## O7Si2SrZr in P21/c, T = 600 K
r2SCAN results
percentage ratio of third-order to harmonic forces under classical thermal sampling: 19
percentage contribution of four-phonon processes to the scattering of heat-carrying phonons: 16
coherence contribution to lattice thermal conductivity in percent: 35

## Ag2GeMnTe4 in I-42m, T = 300 K
r2SCAN+rVV10 results
percentage ratio of third-order to harmonic forces under classical thermal sampling: 24
percentage contribution of four-phonon processes to the scattering of heat-carrying phonons: 27
coherence contribution to lattice thermal conductivity in percent: 10

## Cu2BS3 in Cc, at 600 K
r2SCAN results
percentage ratio of third-order to harmonic forces under classical thermal sampling: 26
percentage contribution of four-phonon processes to the scattering of heat-carrying phonons: 16
coherence contribution to lattice thermal conductivity in percent: 6

## GeO3Tl2 in Cmc21, T = 300 K
r2SCAN+rVV10 results
percentage ratio of third-order to harmonic forces under classical thermal sampling: 18
percentage contribution of four-phonon processes to the scattering of heat-carrying phonons: 19
coherence contribution to lattice thermal conductivity in percent: 15